PBEsol run on rock-salt BaTe finished: unit cell volume (Z = 4) = 336.2 Å³, volume per atom = 42.03 Å³
PBE run on Al1 Ni6 Se2 (#119) finished: unit cell volume = 251.6 Å³, number of atoms in the cell = 18
r2SCAN+U+rVV10 run on Cl8 Fe2 Na3 (#12) finished: unit cell volume = 639.6 Å³, number of atoms in the cell = 26
r2SCAN run on Ag1 Au1 Zr2 (#51) finished: unit cell volume = 159.5 Å³, number of formula units Z = 2
MACE-MPA-0 (machine-learned potential) run on stannite Cu2CdSnSe4 (I-42m) finished: unit cell volume (Z = 2) = 406.0 Å³
GFN1-xTB (tight binding) run on Si5GeN8 (Cc) finished: unit cell volume = 651.6 Å³, number of formula units Z = 4, volume per atom = 11.64 Å³
PBEsol run on CsSe4S5 (P-1) finished: unit cell volume = 540.0 Å³, number of formula units Z = 2, volume per atom = 27.00 Å³
r2SCAN+rVV10 run on Ba8 Ir2 Rh1 (#12) finished: unit cell volume (22 atoms) = 994.2 Å³, volume per atom = 45.19 Å³
HSE06 run on KCdI3 (Pnma) finished: unit cell volume = 776.2 Å³, number of formula units Z = 4, volume per atom = 38.81 Å³
r2SCAN run on Hf2GeSiAs2 (P-4m2) finished: unit cell volume (6 atoms) = 108.2 Å³, volume per atom = 18.04 Å³
LDA run on As1 Ga2 In2 P3 (#25) finished: unit cell volume (8 atoms) = 183.9 Å³
r2SCAN+D4 run on shcherbinaite (V2O5) finished: unit cell volume = 174.6 Å³, number of atoms in the cell = 14, volume per atom = 12.47 Å³
r2SCAN run on O4 Sn2 Ti1 (#135) finished: unit cell volume (28 atoms) = 432.0 Å³
SCAN run on C2 Ru1 Ta1 (#123) finished: unit cell volume = 42.17 Å³, number of formula units Z = 1
r2SCAN run on Br1 Li1 O2 Po1 (#11) finished: unit cell volume (10 atoms) = 187.3 Å³
r2SCAN+U run on Cs2 Np1 O4 (#139) finished: unit cell volume (14 atoms) = 286.4 Å³
r2SCAN run on Ba1 Cr1 O6 Ru1 Sr1 (#186) finished: unit cell volume = 257.6 Å³, number of atoms in the cell = 20
optB88-vdW run on Bi1 Ge2 Sb1 Te5 (#160) finished: unit cell volume (hexagonal axes, 27 atoms) = 904.7 Å³
MACE-MPA-0 (machine-learned potential) run on C4 Hf3 W1 (#221) finished: unit cell volume = 95.17 Å³, number of formula units Z = 1
PBE run on As1 Bi2 Ga2 In1 (#8) finished: unit cell volume = 382.5 Å³, number of atoms in the cell = 12, volume per atom = 31.87 Å³
r2SCAN run on rock-salt NaF (Fm-3m) finished: unit cell volume = 96.20 Å³, number of formula units Z = 4, volume per atom = 12.03 Å³
PBEsol run on Co2 Ni1 Pd1 (#11) finished: unit cell volume = 92.85 Å³, number of atoms in the cell = 8
RPBE run on C6 Pb1 Si5 (#157) finished: unit cell volume (12 atoms) = 141.7 Å³
r2SCAN run on Ni14 Ti1 W1 (#123) finished: unit cell volume = 176.2 Å³, number of formula units Z = 1